Task: estimate the r2SCAN with HSE06 band edges result for the K(Ba) defect in BaSm2PtO5 [P4/mbm, #127] (remark: further charges may be stable).
Answer: PL FWHM (300 K, electron capture, initial charge 0) 0.57 eV

Task: estimate the r2SCAN with HSE06 band edges result for Sr on Zn's site in Sr2ZnS3 [Pnma].
Answer: PL FWHM (300 K, electron capture, initial charge +1) 0.54 eV